Calculated properties

r2SCAN meta-GGA run on ordered CdSiAs0.5P1.5 [C2] finished: mean electronic relative permittivity = 10.01, long-wavelength refractive index (mean over directions) = 3.164